Simulation summary

Within DFT-PBEsol, BaPd2Au [R-3m, rhombohedral] is found to have a volume of the conventional unit cell (hexagonal axes, Z = 3) of 287.4 Å³.
Ag3PS4 [P-43m] was studied in DFT (LDA), where its unit cell volume (8 atoms) equals 161.8 Å³ and its volume per atom equals 20.22 Å³.
Within rev-vdW-DF2, BN [Fmm2, orthorhombic] is found to have a conventional cell volume (8 atoms) of 71.58 Å³.
VMn2Ga [Fm-3m, cubic] was studied in PET-OMat-S (machine-learned potential), where its cell volume V equals 198.1 Å³ and its number of atoms in the cell equals 16.
ZrTa2 [I4/mmm, tetragonal] was studied in DFT-PBEsol, where its conventional cell volume (6 atoms) equals 115.0 Å³.
Within rSCAN, Ba2Cu2PAs [P-6m2, hexagonal] is found to have a unit cell volume of 146.5 Å³ and a number of formula units Z of 1.
B2 CsBr was studied in vdW-DF-C09, where its unit cell volume equals 71.98 Å³ and its number of atoms in the cell equals 2.
Ru3Ir2Si5 [C2/m, monoclinic] was studied in DFT-PBEsol, where its cell volume equals 254.2 Å³, its number of formula units Z equals 2 and its volume per atom equals 12.71 Å³.
CsPt2Al2 [I4/mmm, tetragonal] was studied in r²SCAN+rVV10, where its cell volume V equals 251.0 Å³ and its number of atoms in the cell equals 10.
Rb2MoI4Br2 [I4/mmm, tetragonal] was studied in MACE-MPA-0 (machine-learned potential) (remark: doubtful: it relaxed to a cell whose proportions differ from the given one's by over 8%), where its volume of the unit cell (Z = 2) equals 725.1 Å³.
Mg2CdHgTe4 [I-4] was studied in HISS+SOC, where its unit cell volume equals 544.3 Å³ and its number of formula units Z equals 2.
L12 LuAl3 was studied in DFT-PBE, where its unit cell volume (Z = 1) equals 73.66 Å³.
Mo2RuNi [Pmm2] was studied in BLYP, where its conventional cell volume (4 atoms) equals 58.89 Å³.
Li3Ga2 [R-3m, rhombohedral] was studied in r²SCAN+rVV10, where its unit-cell volume (hexagonal axes) equals 221.2 Å³ and its number of formula units Z equals 3.
Within DFT-PBEsol, Al3GaP3As [P1, triclinic] is found to have a unit cell volume of 167.7 Å³ and a number of formula units Z of 1.
TiCu4 [I4/m] was studied in PET-OMat-S (machine-learned potential), where its cell volume V equals 126.5 Å³ and its number of formula units Z equals 2.
Within r²SCAN+U, CuCl2 [I-42d] is found to have a cell volume V (Z = 4) of 296.0 Å³ and a volume per atom of 24.67 Å³.
Within DFT (LDA), SnSe [P63/mmc] is found to have a volume of the conventional unit cell (4 atoms) of 103.7 Å³.
Within r²SCAN+D4, S2Cl2·H2O [P21, monoclinic] is found to have a cell volume V of 281.7 Å³ and a number of atoms in the cell of 14.
MnVO4 [C2/c, monoclinic] was studied in DFT-PBE, where its cell volume V (24 atoms) equals 304.1 Å³ and its volume per atom equals 12.67 Å³.
Within PET-OMat-S (machine-learned potential), SnGe5Si2 [Pmm2, orthorhombic] is found to have a unit-cell volume (8 atoms) of 194.5 Å³ and a volume per atom of 24.31 Å³.
Cu3Pb [Pmmn, orthorhombic] was studied in DFT-r2SCAN, where its cell volume (Z = 2) equals 125.2 Å³.
hcp Mg [P63/mmc] was studied in MEAM (force field), where its cell volume V equals 46.35 Å³, its number of atoms in the cell equals 2 and its volume per atom equals 23.17 Å³.
Within DFT-r2SCAN, NbO2F [Cc, monoclinic] is found to have a unit cell volume (Z = 4) of 237.3 Å³.
Within DFT-HSE06, ZrTiNbSb [I4/mmm, tetragonal] is found to have a unit cell volume (16 atoms) of 310.6 Å³.
BeS [Pnma] was studied in rev-vdW-DF2, where its unit-cell volume equals 123.0 Å³, its number of formula units Z equals 4 and its volume per atom equals 15.38 Å³.
Ti4PtZn [Cmmm, orthorhombic] was studied in DFT-HSE06, where its unit cell volume (Z = 2) equals 191.1 Å³.
In3GaN4 [P-43m, cubic] was studied in DFT-PBE, where its volume of the unit cell equals 119.4 Å³, its number of formula units Z equals 1 and its volume per atom equals 14.93 Å³.
RaAuBi [P-6m2, hexagonal] was studied in r²SCAN+rVV10, where its conventional cell volume (Z = 1) equals 103.0 Å³.
LuTe [P63/mmc, hexagonal] was studied in r²SCAN+rVV10, where its unit-cell volume equals 109.5 Å³ and its number of atoms in the cell equals 4.
Within DFT-HSE06, In3AuAs4 [I-42m, tetragonal] is found to have a cell volume of 439.4 Å³, a number of formula units Z of 2 and a volume per atom of 27.46 Å³.
MnIr2Al3 [P4/mmm, tetragonal] was studied in DFT-HSE06 (remark: doubtful: it relaxed to a cell whose proportions differ from the given one's by over 8%), where its cell volume (Z = 1) equals 83.29 Å³ and its volume per atom equals 13.88 Å³.